Computed values

## HoHg2 (P6/mmm)
r²SCAN results
volume of the conventional unit cell: 70.08 Å³
number of atoms in the cell: 3

## Ge3C3Sb2 (No. 156)
r2SCAN+rVV10 results
volume of the conventional unit cell (Z = 1): 130.3 Å³

## Ta2NbMoP4 (P3m1)
r²SCAN results
volume of the conventional unit cell: 123.9 Å³
number of formula units Z: 1

## Hf2TiN (No. 194)
r²SCAN results
volume of the conventional unit cell (Z = 2): 129.4 Å³

## ScAgTe2 (R3m)
PBEsol results
volume of the conventional unit cell (hexagonal axes, 12 atoms): 335.7 Å³

## V5Ir (Cmmm)
r²SCAN results
volume of the conventional unit cell (12 atoms): 158.9 Å³

## tetragonal copper cadmium germanium selenide
PBEsol results
volume of the conventional unit cell (Z = 2): 363.3 Å³
volume per atom: 22.71 Å³

## Hf3SnO8 (P-43m)
BLYP results
volume of the conventional unit cell (Z = 1): 140.1 Å³
volume per atom: 11.67 Å³